Computed values

We ran HSEsol on monoclinic Ti2MoGe2 (C2/m) and found that its density of states within about 0.2 eV of the Fermi energy is 0.435 states/eV per atom.
When trigonal ordered TiS1.5Te0.5 (P3m1) (at a pressure of 4 GPa) is calculated with HSE06+D3(BJ), the density of states within about 0.2 eV of the Fermi energy is 0.228 states/eV per atom.